Simulation summary

According to LDA, VO2(B) in C2/m has a conventional cell volume (24 atoms) of 259.8 Å³.

According to PBEsol, CsZnInP2 in C2/m, No. 12 has a volume of the unit cell (20 atoms) of 549.8 Å³.

According to revPBE+D3, Pd2In3 in P-3m1 has a unit-cell volume (5 atoms) of 98.00 Å³.

According to r2SCAN, CsRbCuF4 in Cmcm, No. 63 has a cell volume V of 503.4 Å³ and a number of atoms in the cell of 28.